## GeSi4 in C2/m
PET-OMat-S (machine-learned potential) results
unit cell volume: 419.7 Å³
number of formula units Z: 4
volume per atom: 20.98 Å³

## Ca3BSbO3 in P6_3/mmc
PET-OMat-S (machine-learned potential) results
unit cell volume: 298.8 Å³
number of formula units Z: 2
volume per atom: 18.68 Å³

## Zr3TaN4 in Pm-3m
GGA-PBEsol results
conventional cell volume: 91.36 Å³
number of formula units Z: 1

## ScAlTa2O8 in P2
MACE-MPA-0 (machine-learned potential) results
cell volume V (Z = 1): 134.2 Å³

## Ti3Ni5 in Ibam
r²SCAN results
unit cell volume: 396.5 Å³
number of atoms in the cell: 32

## CuAlCr4S8 in F-43m
MACE-MPA-0 (machine-learned potential) results
unit cell volume (56 atoms): 986.6 Å³

## CaTi2Pb2 in P4/nmm
MACE-MPA-0 (machine-learned potential) results
remark: doubtful: it relaxed to a cell whose proportions differ from the given one's by over 8%
volume of the unit cell (10 atoms): 261.9 Å³

## Co4Mn3Fe in Im-3m
r²SCAN results
volume of the conventional unit cell: 183.4 Å³
number of formula units Z: 2

## Mg2Co2Ga in Immm
r²SCAN results
remark: doubtful
cell volume V (10 atoms): 152.9 Å³
volume per atom: 15.29 Å³

## FeTe in P6_3/mmc
GGA-PBEsol results
unit cell volume (8 atoms): 150.4 Å³

## dimorphite (As4S3) in Pnma
r²SCAN results
volume of the conventional unit cell (28 atoms): 819.8 Å³

## Sn5Si2C in Cmm2
MS-B86bl results
volume of the unit cell (Z = 2): 409.3 Å³
volume per atom: 25.58 Å³

## Sn2H7N3O2 in P-1
rVV10 results
cell volume (28 atoms): 332.8 Å³
volume per atom: 11.89 Å³

## RhCu14Zn in Amm2
r²SCAN results
volume of the unit cell (Z = 2): 375.7 Å³

## La2PBr2 in C2/m
HSE06+D3(BJ) results
cell volume V (10 atoms): 299.0 Å³

## ordered Cd0.75Zn0.25Se in P2_1
PET-OMAD-S+D3(BJ) (machine-learned potential) results
unit-cell volume (16 atoms): 411.5 Å³

## Zn2PbSiSbP3 in P1
r²SCAN results
unit-cell volume (8 atoms): 186.0 Å³

## CaCdF4 in I4_1/amd
r²SCAN results
unit cell volume: 317.8 Å³
number of atoms in the cell: 24

## Mg2HgPb in Fm-3m
HSE06 results
cell volume V: 372.5 Å³
number of formula units Z: 4

## ThFe2SiC in Cmcm
r²SCAN results
conventional cell volume: 297.6 Å³
number of atoms in the cell: 20

## beta-HgS in F-43m
GGA-PBEsol results
unit cell volume: 204.2 Å³
number of atoms in the cell: 8

## Ga4Al2As3P3 in P1
PBEsol+D3 results
volume of the conventional unit cell: 257.0 Å³
number of atoms in the cell: 12

## SrMgC2O6 in R-3
GGA-PBEsol results
unit cell volume (hexagonal axes, 30 atoms): 342.7 Å³
volume per atom: 11.42 Å³

## Rb5I4Br in Immm
r²SCAN+rVV10 results
cell volume V: 938.8 Å³
number of formula units Z: 2